Simulation summary

GGA-PBEsol predicts that YTiSi [P4/nmm] has a ρλ figure of merit for c-axis transport of 29.80 10⁻¹⁶ Ω m². r²SCAN predicts that LaInAl$_{3}$ [I4mm] has a ρλ figure of merit for c-axis transport of 11.34 10⁻¹⁶ Ω m². GGA-PBEsol gives SrMgIn$_{3}$ [I$\bar{4}$m2] a ρλ figure of merit for c-axis transport of 40.62 10⁻¹⁶ Ω m². GGA-PBEsol gives Sr$_{2}$P [I4$_{1}$/amd] a ρλ figure of merit for c-axis transport of 56.39 10⁻¹⁶ Ω m².